DFT results

When PbFCl-type CaHCl (P4/nmm) is calculated with r2SCAN+rVV10, the unit cell volume is 98.28 Å³ and the number of formula units Z is 2.